With G0W0 from r2SCAN, we obtain for tetragonal GeSiO4 in I-4, no. 82 an offset of the lowest direct bandgap above the fundamental bandgap in one-shot GW before excitonic corrections of 0.08 eV.